Task: estimate the HSE06 result for LaCoAl6 [P4/mmm].
Answer: unit cell volume 147.5 Å³, number of atoms in the cell 8 and volume per atom 18.44 Å³

Q: What does PET-OMat-S (machine-learned potential) give for MnCoPt<sub>6</sub> [#123]?
A: The unit-cell volume is 119.2 Å³ and the number of atoms in the cell is 8.

Task: estimate the r2SCAN result for Th<sub>2</sub>Tl [#140].
Answer: cell volume V 374.9 Å³, number of formula units Z 4 and volume per atom 31.24 Å³

Task: estimate the HSE06 result for Fe<sub>3</sub>AlO<sub>6</sub> [#33].
Answer: cell volume 406.4 Å³ and number of atoms in the cell 40

Task: estimate the r2SCAN result for CuFeSe2 [P-42m].
Answer: cell volume V (8 atoms) 171.7 Å³ and volume per atom 21.46 Å³

Q: What does r2SCAN give for YPdAg [#63]?
A: The volume of the conventional unit cell is 245.0 Å³, the number of atoms in the cell is 12 and the volume per atom is 20.42 Å³.

Q: What does rev-vdW-DF2 give for HfPtGe [#186]?
A: The volume of the conventional unit cell is 107.2 Å³, the number of atoms in the cell is 6 and the volume per atom is 17.87 Å³.

Task: estimate the r2SCAN+U result for Ti2RuO5 [P21/c].
Answer: unit cell volume 675.2 Å³ and number of atoms in the cell 64

Task: estimate the r2SCAN result for Ca<sub>5</sub>Au<sub>2</sub>N<sub>4</sub> [#130].
Answer: unit cell volume 825.4 Å³ and number of formula units Z 4

Task: estimate the r2SCAN result for Li<sub>3</sub>BiSe<sub>4</sub> [#139].
Answer: volume of the unit cell 345.5 Å³, number of formula units Z 2 and volume per atom 21.60 Å³

Task: estimate the r2SCAN+D3(BJ)-ATM result for ordered Zr<sub>0.5</sub>Ti<sub>0.5</sub>GeO<sub>4</sub> [#71].
Answer: unit-cell volume (24 atoms) 251.0 Å³

Task: estimate the LDA result for NiAlSn [#216].
Answer: conventional cell volume 196.6 Å³ and number of atoms in the cell 12

Task: estimate the r2SCAN result for Mg4HgS5 [R3m].
Answer: unit cell volume (hexagonal axes) 700.2 Å³ and number of formula units Z 3

Q: What does MACE-MPA-0 (machine-learned potential) give for GdCuO<sub>2</sub> [#166]?
A: The unit-cell volume (hexagonal axes) is 196.4 Å³ and the number of atoms in the cell is 12.

Q: What does PET-OMat-S (machine-learned potential) give for Ag2Ga [P-62m]?
A: The cell volume V (9 atoms) is 156.1 Å³ and the volume per atom is 17.34 Å³.

Task: estimate the r2SCAN result for ScMnIn<sub>5</sub> [#123].
Answer: unit cell volume (7 atoms) 158.3 Å³